At the PET-OMat-S (machine-learned potential) level, V3AsP2 [Cmcm, no. 63] shows a cell volume V (Z = 4) of 336.4 Å³.